At the MACE-MPA-0 (machine-learned potential) level, CrRhAu in P4/nmm (remark: not the ground state) shows an elastic constant C44 of 49.27 GPa, a Poisson's ratio (Hill average) of 0.345, a longitudinal speed of sound in a polycrystal of 4.118 km/s, a transverse speed of sound in a polycrystal of 2.001 km/s and an elastic Debye temperature of 268.5 K. At the HSE06 with spin–orbit coupling level, holes in Sr4Bi2O in I4/mmm shows a highest power factor over relaxation time (300 K) of 4.7 ×10¹⁰ W/(m K² s), a highest power factor over relaxation time (600 K) of 13 ×10¹⁰ W/(m K² s) and a highest power factor over relaxation time (900 K) of 20 ×10¹⁰ W/(m K² s). According to r2SCAN+rVV10, Au4ICl3 in Cmm2 has an electron mass within layers of 0.85 m_e, an electron density of states mass of 1.1 m_e, an effective density of conduction states at 300 K of 2.8e+19 per cm³, a distance to the next conduction band of 0.61 eV, a hole mass of 0.70 m_e and a hole mass within layers of 0.47 m_e. According to DFT-r2SCAN, TiNi2Al3 in P4/mmm has a quadrupole coupling size (Ni) of 4.16 MHz and a highest NQR line (Ni) of 2.08 MHz. According to MS-B86bl, V2Rh3 in Immm has a calculated band gap of 0.00 eV. At the r2SCAN+rVV10 level, P-3m1 PtSe2(0001) on P63mc GaN(0001)A (remark: this method failed a lab check: work of separation) shows a work of separation of 0.912 J/m². At the r2SCAN with spin–orbit coupling level, LaYS2F2 in P4mm shows a undoped conductivity over relaxation time (900 K) of 0.00017 ×10¹⁸ per Ω m s. According to DFT-r2SCAN, Cu2ZnGeS3Te in Cm (+1.5% shear strain between [001] and [010]) (remark: without LO-TO splitting) has a highest zone-center phonon of 351 cm⁻¹. According to DFT-HSE06, C4H10Cu2I2N2 in C2/c has a calculated least direct gap of 3.83 eV, a calculated band gap with spin-orbit coupling of 3.73 eV and a calculated least direct gap with spin-orbit coupling of 3.80 eV. At the DFT-r2SCAN level, Sc4AsTe3 in Cmmm shows a mean Bader basin volume (Sc) of 12.2 Å³, a mean Bader basin volume (As) of 32.1 Å³ and a mean Bader basin volume (Te) of 37.8 Å³. At the DFT (LDA) level, CuAl2Se4 in I-4 shows a shear modulus of 15 GPa and a Young's modulus of 41 GPa. At the DFT-PBEsol level, Sr incorporated on the La sublattice in LaAuPb in Cmc21 (1 out of 8) shows a calculated gap between filled and empty levels of 0.000 eV. At the r2SCAN+rVV10 with HSE06 band edges level, KZnF3(100) (Pm-3m) grown on MoSe2(0001) (P63/mmc) shows a valence offset (film less substrate) of -2.53 eV and a conduction offset (film less substrate) of 2.45 eV. At the DFT-r2SCAN level, an interstitial He atom in FePtP6 in P2/c shows a change of the cell's net moment with one He atom added of 0.00 μB. According to DFT-PBEsol, BaSrCrNbO6 in F-43m (spins ferromagnetic) has a largest spin moment on one atom of 2.610 μB. At the r2SCAN with spin–orbit coupling level, CH3Br in Cmc21 shows a r2SCAN gap with the coupling of 4.94 eV.